DFT results

* Ni2Ge(100)/Ni2Si(100) interface: r2SCAN+rVV10 ideal work of separation 3.95 J m⁻², shortest interfacial contact distance 2.27 Å, work function of the film minus that of the substrate 0.0905 eV
* FeB-type MnB in Pnma, orthorhombic, at T = 600 K: r2SCAN upper cut-off frequency enclosing 50% of the integrated spectral thermal conductivity κ(ω) 157 cm⁻¹, upper cut-off frequency enclosing 90% of the integrated spectral thermal conductivity κ(ω) 242 cm⁻¹